DFT results

| Crystal | Symmetry | Method | R at 589 nm [%] | 589 nm refractive index | Extinction coefficient κ (λ = 589 nm) | 193 nm refractive index | Extinction coefficient κ (λ = 193 nm) |
|---|---|---|---|---|---|---|---|
| UAu2Si2 | I4/mmm, no. 139 | optB88-vdW | 53.40 | 3.662 | 3.115 | 1.542 | 2.298 |
| La3NiAl3Ge2 | P-62m, no. 189 | GGA-PBEsol | 57.45 | 3.792 | 3.561 | 1.108 | 2.193 |
| 1T-PdSe2 | P-3m1 | GGA-PBEsol | 74.33 | 2.237 | 4.938 | 1.614 | 1.065 |